| compound | space group | functional | remark | mixing enthalpy (reference states: Al and In, both in space group Fm-3m) [meV atom⁻¹] |
|---|---|---|---|---|
| cubic ordered Al0.75In0.25 | No. 221 | DFT (PBE) | doubtful: it includes the strain energy of another functional's geometry | 159.6 |
| AlIn3 | Pm-3m | DFT (PBEsol) | doubtful: the cell and its end members may not have kept one structure | 108.7 |